SnHgF6 (space group R-3, rhombohedral)
functional: r²SCAN
pressure coefficient of the mean refractive index: 19.88 10⁻³ per GPa
max. stress optical coefficient (SOC): 39.1 per TPa
maximum acousto-optic figure of merit M2 for longitudinal waves: 20.63 10⁻¹⁵ s³/kg

InK3P2 (space group Ibam, orthorhombic)
functional: r²SCAN+rVV10
pressure coefficient of the mean refractive index: -16.74 10⁻³ per GPa
max. stress optical coefficient (SOC): 30.6 per TPa
maximum acousto-optic figure of merit M2 for longitudinal waves: 26.46 10⁻¹⁵ s³/kg
maximum n⁷p²/(ρv) for Brillouin scattering: 98.0 10⁻⁹ m² s/kg

BiPO4 (space group I41/amd)
functional: r²SCAN
pressure coefficient of the mean refractive index: -0.25 10⁻³ per GPa
max. stress optical coefficient (SOC): 52.85 per TPa
maximum acousto-optic figure of merit M2 for longitudinal waves: 1.67 10⁻¹⁵ s³/kg
maximum n⁷p²/(ρv) for Brillouin scattering: 65.9 10⁻⁹ m² s/kg

Cs2Se3S2 (space group Cm, monoclinic)
functional: r²SCAN+rVV10
pressure coefficient of the mean refractive index: 46.88 10⁻³ per GPa
max. stress optical coefficient (SOC): 202.66 per TPa
maximum acousto-optic figure of merit M2 for longitudinal waves: 417.43 10⁻¹⁵ s³/kg
maximum n⁷p²/(ρv) for Brillouin scattering: 4366 10⁻⁹ m² s/kg

InLiGeS4 (space group I-4, tetragonal)
functional: r²SCAN+rVV10
pressure coefficient of the mean refractive index: 22.36 10⁻³ per GPa
max. stress optical coefficient (SOC): 62.7 per TPa
maximum acousto-optic figure of merit M2 for longitudinal waves: 22.01 10⁻¹⁵ s³/kg
maximum n⁷p²/(ρv) for Brillouin scattering: 641 10⁻⁹ m² s/kg

TcTlO4 (space group Pnma, orthorhombic)
functional: r²SCAN+rVV10
pressure coefficient of the mean refractive index: 45.15 10⁻³ per GPa
max. stress optical coefficient (SOC): 41.81 per TPa
maximum acousto-optic figure of merit M2 for longitudinal waves: 111.3 10⁻¹⁵ s³/kg
maximum n⁷p²/(ρv) for Brillouin scattering: 1168.8 10⁻⁹ m² s/kg

CsGeH3 (space group Cm, monoclinic)
functional: r²SCAN
pressure coefficient of the mean refractive index: 91.72 10⁻³ per GPa
maximum acousto-optic figure of merit M2 for longitudinal waves: 202.65 10⁻¹⁵ s³/kg
maximum n⁷p²/(ρv) for Brillouin scattering: 897.5 10⁻⁹ m² s/kg

rock salt CsCl (space group Fm-3m, cubic)
functional: r²SCAN+rVV10
pressure coefficient of the mean refractive index: 26.19 10⁻³ per GPa
maximum acousto-optic figure of merit M2 for longitudinal waves: 22.22 10⁻¹⁵ s³/kg
maximum n⁷p²/(ρv) for Brillouin scattering: 222.3 10⁻⁹ m² s/kg

Na3BP2 (space group P2_1/c, monoclinic)
functional: r²SCAN+rVV10
pressure coefficient of the mean refractive index: 17.74 10⁻³ per GPa
max. stress optical coefficient (SOC): 87.68 per TPa
maximum acousto-optic figure of merit M2 for longitudinal waves: 27.19 10⁻¹⁵ s³/kg
maximum n⁷p²/(ρv) for Brillouin scattering: 1362 10⁻⁹ m² s/kg

BaBr2Cl (space group C2/m, monoclinic)
functional: r²SCAN+rVV10
pressure coefficient of the mean refractive index: 38.75 10⁻³ per GPa
maximum acousto-optic figure of merit M2 for longitudinal waves: 163.62 10⁻¹⁵ s³/kg
maximum n⁷p²/(ρv) for Brillouin scattering: 3347 10⁻⁹ m² s/kg

HfCs2I6 (space group P-3m1, trigonal)
functional: r²SCAN
pressure coefficient of the mean refractive index: 130.48 10⁻³ per GPa
maximum acousto-optic figure of merit M2 for longitudinal waves: 616.31 10⁻¹⁵ s³/kg
maximum n⁷p²/(ρv) for Brillouin scattering: 1740.1 10⁻⁹ m² s/kg

Li2MgH4 (space group I4/mmm)
functional: r²SCAN
pressure coefficient of the mean refractive index: 5.87 10⁻³ per GPa
max. stress optical coefficient (SOC): 19.81 per TPa
maximum acousto-optic figure of merit M2 for longitudinal waves: 2.55 10⁻¹⁵ s³/kg
maximum n⁷p²/(ρv) for Brillouin scattering: 276.4 10⁻⁹ m² s/kg

RbCsBr5Cl (space group Pmn2_1, orthorhombic)
functional: r²SCAN+rVV10
pressure coefficient of the mean refractive index: 63.63 10⁻³ per GPa
max. stress optical coefficient (SOC): 133.68 per TPa
maximum acousto-optic figure of merit M2 for longitudinal waves: 196.2 10⁻¹⁵ s³/kg
maximum n⁷p²/(ρv) for Brillouin scattering: 2126.8 10⁻⁹ m² s/kg

SrHBr (space group P4/nmm, tetragonal)
functional: r²SCAN+rVV10
pressure coefficient of the mean refractive index: 13.32 10⁻³ per GPa
max. stress optical coefficient (SOC): 3.05 per TPa
maximum acousto-optic figure of merit M2 for longitudinal waves: 10 10⁻¹⁵ s³/kg
maximum n⁷p²/(ρv) for Brillouin scattering: 156.5 10⁻⁹ m² s/kg

LaKF4 (space group I4_1/amd, tetragonal)
functional: r²SCAN
pressure coefficient of the mean refractive index: 4.65 10⁻³ per GPa
max. stress optical coefficient (SOC): 5.19 per TPa
maximum acousto-optic figure of merit M2 for longitudinal waves: 1.32 10⁻¹⁵ s³/kg
maximum n⁷p²/(ρv) for Brillouin scattering: 42.4 10⁻⁹ m² s/kg

NaLiMg2As2 (space group P-4m2)
functional: r²SCAN+rVV10
pressure coefficient of the mean refractive index: -13.09 10⁻³ per GPa
max. stress optical coefficient (SOC): 18.54 per TPa
maximum acousto-optic figure of merit M2 for longitudinal waves: 14.16 10⁻¹⁵ s³/kg
maximum n⁷p²/(ρv) for Brillouin scattering: 123.4 10⁻⁹ m² s/kg

BaSrH2I2 (space group P4mm)
functional: r²SCAN
pressure coefficient of the mean refractive index: 48.95 10⁻³ per GPa
max. stress optical coefficient (SOC): 27.07 per TPa
maximum acousto-optic figure of merit M2 for longitudinal waves: 129.4 10⁻¹⁵ s³/kg

AgRbO (space group I4/mmm, tetragonal)
functional: r²SCAN+rVV10
pressure coefficient of the mean refractive index: 20.38 10⁻³ per GPa
max. stress optical coefficient (SOC): 19.1 per TPa
maximum acousto-optic figure of merit M2 for longitudinal waves: 24.12 10⁻¹⁵ s³/kg
maximum n⁷p²/(ρv) for Brillouin scattering: 259.4 10⁻⁹ m² s/kg

CaSbS2Br (space group Pnma, orthorhombic)
functional: r²SCAN
pressure coefficient of the mean refractive index: 40.14 10⁻³ per GPa
max. stress optical coefficient (SOC): 47.62 per TPa
maximum acousto-optic figure of merit M2 for longitudinal waves: 111.38 10⁻¹⁵ s³/kg
maximum n⁷p²/(ρv) for Brillouin scattering: 3688.2 10⁻⁹ m² s/kg

TlZnMoO5H (space group P2_1, monoclinic)
functional: r²SCAN+rVV10
pressure coefficient of the mean refractive index: 29.16 10⁻³ per GPa
max. stress optical coefficient (SOC): 30.1 per TPa
maximum acousto-optic figure of merit M2 for longitudinal waves: 60.1 10⁻¹⁵ s³/kg
maximum n⁷p²/(ρv) for Brillouin scattering: 786.6 10⁻⁹ m² s/kg

TlRbSe (space group P2_1/m, monoclinic)
functional: r²SCAN+rVV10
pressure coefficient of the mean refractive index: 58.51 10⁻³ per GPa
maximum acousto-optic figure of merit M2 for longitudinal waves: 245.6 10⁻¹⁵ s³/kg
maximum n⁷p²/(ρv) for Brillouin scattering: 1183.8 10⁻⁹ m² s/kg

Pb2Rb2O3 (space group I2_13, cubic)
functional: r²SCAN+rVV10
pressure coefficient of the mean refractive index: 32.54 10⁻³ per GPa
max. stress optical coefficient (SOC): 49.2 per TPa
maximum acousto-optic figure of merit M2 for longitudinal waves: 79.86 10⁻¹⁵ s³/kg
maximum n⁷p²/(ρv) for Brillouin scattering: 713.8 10⁻⁹ m² s/kg

half-Heusler LiMgP (space group F-43m)
functional: r²SCAN+rVV10
pressure coefficient of the mean refractive index: -3.52 10⁻³ per GPa
max. stress optical coefficient (SOC): 12.6 per TPa
maximum acousto-optic figure of merit M2 for longitudinal waves: 4.05 10⁻¹⁵ s³/kg
maximum n⁷p²/(ρv) for Brillouin scattering: 44.0 10⁻⁹ m² s/kg

Sr3BaH4I4 (space group P4mm, tetragonal)
functional: r²SCAN+rVV10
pressure coefficient of the mean refractive index: 41.37 10⁻³ per GPa
max. stress optical coefficient (SOC): 17.07 per TPa